First-principles data

r2SCAN+rVV10 with HSE06 band edges run on olivine-type Ca₂SiSe₄, hydrogen interstitial defect (Hᵢ), in the growth that favours it most finished: formation energy with Fermi level at valence band top (charge +1) = 0.12 eV, formation energy with Fermi level at valence band top (charge 0) = 2.35 eV, formation energy with Fermi level at valence band top (charge -1) = 3.73 eV
DFT (r2SCAN) run on MgZn3Sb3 [R-3] finished: colour CIELAB (L*) = 70, colour CIELAB (a*) = 1, colour CIELAB (b*) = -7, colour CIELAB (C*) = 7
hybrid DFT (HSE06) run on monoclinic Sc₂(SeO₃)₂(SeO₄) [No. 14], hydrogen interstitial defect (Hᵢ) finished: transition level above valence band (+1/-1) = 3.32 eV, transition level below conduction band (+1/-1) = 2.34 eV
EV93 run on rhombohedral Ba₂AuN [No. 166] (remark: doubtful) finished: hole mass (harmonic mean over directions) = 0.566 m_e
a dielectric-dependent hybrid + SOC run on SrHfO3/BaTi0.75Ge0.25O3 on LaScO3(001) finished: hole barrier from the first layer into the second = -0.765 eV, calculated first layer's gap = 6.40 eV, calculated second layer's gap = 3.21 eV
DFT (r2SCAN) run on cubic Ti₂NbIr [No. 225] finished: mean Bader charge (Ti) = 1.24 e, mean Bader charge (Nb) = 0.05 e, mean Bader charge (Ir) = -2.53 e
a dielectric-dependent hybrid + SOC run on β-Ga₁.₂₅Al₀.₇₅O₃/β-Al₁.₂₅In₀.₅Ga₀.₂₅O₃ on a (010) β-Ga₂O₃ substrate finished: electron barrier from the first layer into the second = -0.356 eV, calculated first layer's gap = 5.781 eV, calculated second layer's gap = 5.590 eV
DFT-PBEsol run on tetragonal MnCo₂Sn [No. 123] finished: elastic constant C13 = 164.6 GPa, elastic constant C33 = 247.5 GPa, elastic constant C44 = 133.1 GPa, largest spin moment on one atom = 3.168 μB, Poisson's ratio (Hill average) = 0.302, longitudinal speed of sound in a polycrystal = 5.718 km/s [experiment: MnCo2Sn (L2_1, Fm-3m): ordered moment = 3.6 μB (for Mn)]
DFT (r2SCAN) run on tetragonal Ac₃PN₅ [No. 140] finished: mean Bader charge (Ac) = 2.07 e, mean Bader charge (P) = 3.48 e, mean Bader charge (N) = -1.94 e
N12 run on monoclinic Ti₂TaNbO₈ [No. 8], chlorine replacing oxygen (Cl_O) (site 1 of 8), 1 in 32 finished: density of states within about 0.4 eV of the Fermi level = 0.491 states/eV per atom
DFT (r2SCAN) run on orthorhombic CaAlO(BO₃) [No. 37] (remark: signs depend on the cell's orientation) finished: Pockels coefficient (r33) = 0.87 pm/V, Pockels coefficient (r23) = -0.67 pm/V, Pockels coefficient (r13) = -0.50 pm/V, Pockels coefficient (r42) = -0.49 pm/V, Pockels coefficient (r51) = -0.37 pm/V
r2SCAN+rVV10 run on TlAlTe2 [I4/mcm], (110) surface finished: surface energy = 0.29 J/m²
PBEsol+U run on TbSBr [P4/nmm] finished: volume = 22.7 Å³ per atom
DFT (r2SCAN) run on cubic Mg₂CrH₆ [No. 225] finished: field gradient Vzz (Mg) = 0.00 ×10²¹ V/m², field gradient Vzz (Cr) = 0.00 ×10²¹ V/m², field gradient Vzz (H) = 0.75 ×10²¹ V/m², field gradient's asymmetry (H) = 0.00, quadrupole coupling size (H) = 0.052 MHz, highest NQR line (H) = 0.039 MHz
r2SCAN+rVV10 run on Nd2BC [C2/m], neutral Nd vacancy, site 4i at 0.06 0 0.36, Nd-rich finished: unrelaxed formation energy = 3.71 eV
hybrid DFT (HSE06) run on HfZrO4 [Pc], Al on Zr's site next to Ta on Hf's site, an ordered alloy finished: binding energy (positive if they attract) (Fermi level at mid-gap) = 0.34 eV, binding energy (positive if they attract) (between neutral defects) = 3.96 eV
DFT (r2SCAN) run on monoclinic LaMnOTe₂ [No. 12] finished: highest phonon frequency = 428 cm-1, mean phonon frequency = 156 cm-1, Debye temperature of the mean phonon frequency = 300 K, widest phonon gap = 51 cm-1, zero point energy = 29.1 meV/atom, isochoric specific heat at 298 K = 0.252 J/(g K)
DFT (r2SCAN) run on orthorhombic CaPd₆Cu₆ [No. 71] finished: states at the Fermi level per eV per atom of its element (Ca 3d) = 0.17, states at the Fermi level per eV per atom of its element (Pd 4d) = 0.24, states at the Fermi level per eV per atom of its element (Cu 3d) = 0.085
DFT (r2SCAN) run on YV2B6 [P6/mmm] finished: shear modulus = 192 GPa, Young's modulus = 438 GPa, Poisson ratio = 0.14, density = 5.04 g/cm³, hydrostatic bulk modulus = 200 GPa, universal anisotropy index = 0.31
hybrid DFT (HSE06) run on cubic MnAl (manganese aluminum) [No. 221], -0.8% biaxial strain in the (110) plane finished: calculated band gap = 0.00 eV
DFT (r2SCAN) run on SrLa2Ni4Ga2 [C2/m] finished: width of hyperbolic range = 0.00 eV, mean interband ε2 from 800 to 2500 nm = 38
DFT (r2SCAN) run on Ta3Ru4Cu [Im-3m], (321) surface finished: surface energy = 2.86 J/m²
DFT (r2SCAN) run on hexagonal YPd₂Al [No. 194], neutral aluminum on the yttrium site (Al_Y), 32-atom cell finished: density of states within about 0.4 eV of the Fermi level = 0.493 states/eV per atom
PBEsol+DMFT at 600 K with a fixed double counting, paramagnetic run on tetragonal Ti₂V₅Al [No. 123], double counting: fixed, bands: pbesol, kelvin: 600 finished: paramagnet's gap by DMFT = 0.0 eV, mass enhancement by DMFT = 1.55, electronic heat capacity coefficient γ by DMFT, per formula unit = 55.8 mJ/(mol K²), paramagnet's largest lasting local moment along one axis by DMFT = 0.76 μB, largest instantaneous local moment along one axis by DMFT = 2.11 μB